Simulation summary

1. trigonal Ti4In2BN (P-3m1, trigonal): r²SCAN minimum titanium–nitrogen bond distance d_min 2.11 Å, minimum titanium–boron bond distance d_min 2.17 Å, minimum titanium–indium bond distance d_min 3.01 Å
2. perovskite YTiO3 (Pnma), Ti and Y on each other's sites, charge: 0: r²SCAN+U energy required to interchange two atoms on nearby lattice sites 2.02 eV
3. cubic BaYMg4 (F-43m, cubic): r²SCAN C11 52.1 GPa, C12 21.8 GPa, C44 25.3 GPa
4. monoclinic Ge2SbS3 (P2_1/m, monoclinic), 600 K: r²SCAN+rVV10 size of cubic forces relative to harmonic forces in per cent for classical thermal motion 28, four-phonon scattering as a percentage of all scattering of heat-carrying phonons 21, tunnelling contribution as a percentage of thermal conductivity 15
5. trigonal CaCu2S2 (P-3m1, trigonal), native Cu interstitial (Cu_{i}), at the defect's most favorable μ limit: r²SCAN with HSE06 band edges formation energy (EF = Eg/2) 1.79 eV
6. monoclinic Sr2MnPaS6 (P2_1/c, monoclinic): r²SCAN density of states at the Fermi energy including spin-orbit interaction 0.08 per eV per atom
7. rhombohedral Sr3NiIrO6 (R-3c, rhombohedral): r²SCAN+U opposite-spin valence band edge below the VBM 0.29 eV, width of the fully spin-polarized energy window above the CBM 1.75 eV
8. orthorhombic Y3Pd5Ga6 (Pmmn, orthorhombic): r²SCAN volume per atom 17.9 A^3/atom
9. tetragonal Sc4CSb2 (I4/mmm, tetragonal), neutral vacant Sc site (Va_{Sc}) (14-fold site), 35-atom cell, μi = μi(pure element): MACE-MPA-0 (machine-learned potential) defect formation energy 2.07 eV
10. tetragonal BaTiO3(210) with a rhombohedral KTbS2(10-14) overlayer: r²SCAN+rVV10 work of separation 1.40 J m-2, d_min (film–substrate) 2.28 Å, interfacial dipole -0.0174 eV
11. orthorhombic VSbSe3 (Pnma, orthorhombic): r²SCAN+rVV10 lattice vibrational free energy at 50 K 28 meV per atom, lattice vibrational free energy at 100 K 23 meV per atom, lattice vibrational free energy at 200 K 1 meV per atom, lattice vibrational free energy at 298 K -32 meV per atom, lattice vibrational free energy at 600 K -175 meV per atom, lattice vibrational free energy at 1000 K -425 meV per atom
12. orthorhombic Ce3Cu4Ge4 (Immm, orthorhombic): r²SCAN net magnetic moment μ 0.00 μ_B/atom
13. tetragonal NiIn3 (P4_2/mnm, tetragonal): LDA (remark: doubtful: the average over energy may be far from the value at the Fermi level itself, and can even change the other way) DOS within ~0.4 eV of EF 0.492 states/eV per atom
14. L10 MnPt(001) with a monoclinic Ni3Sn4(001) overlayer: r²SCAN+rVV10 d_min (film–substrate) 2.61 Å
15. CoOs3Si4 (R3): r²SCAN modulus of elasticity in shear 84 GPa, elastic modulus (E) 226 GPa
16. orthorhombic FeNi5Al6 (Cmmm, orthorhombic): r²SCAN + SOC spin magnetisation 0.14 T
17. cubic SrPt4In (F-43m, cubic): PET-OMat-S (machine-learned potential) lowest optical-branch frequency at the BZ center (negative for an imaginary mode) 44.54 cm⁻¹
18. double perovskite barium zinc tungstate: r²SCAN with independent particles and HSE06's gap, where absorption reaches 1 per μm (remark: by direct transitions alone, 0.26 eV above the indirect gap) photon energy at which the absorption coefficient reaches 1 μm⁻¹ 4.85 eV
19. Mg2Ga2Se5 (P-3m1), at 300 K: r²SCAN+rVV10 median phonon MFP for thermal transport 31 nm, median heat-carrier speed 2.1 km/s, κ-weighted median phonon relaxation time 15 ps
20. orthorhombic Co6Ge2Si (Amm2, orthorhombic): PBEsol current-weighted carrier mean free path ℓ (300 K) 1.6 nm, absolute value of the transport spin polarization 0.0 %
21. orthorhombic YZn2AlGa (Pma2, orthorhombic), 2/2 superlattice: r²SCAN volume per atom 18.1 A^3/atom
22. cubic CeMn3Cr4O12 (Im-3, cubic): r²SCAN+U formation energy relative to the convex hull 13 meV per atom, density 5.75 g/cm³
23. HfTiMn3Si (P63mc), double counting: fixed, bands: pbesol, kelvin: 600: PBEsol+DMFT at 600 K with a fixed double counting magnetic-ion contribution to the states at the poorer edge of the DMFT gap (0 if there is no gap or a wide band sets it) 0.00 %
24. trigonal AcGa(PO4)2 (P-3, trigonal): r²SCAN number of electrons in occupied 5f states per Ac atom 0.4, centroid of the occupied Ac 5f PDOS (E_VBM = 0) -2.33 eV, number of electrons in occupied 3p states per P atom 1.0, centroid of the occupied P 3p PDOS (E_VBM = 0) -4.82 eV, number of electrons in occupied 2p states per O atom 4.9, centroid of the occupied O 2p PDOS (E_VBM = 0) -2.50 eV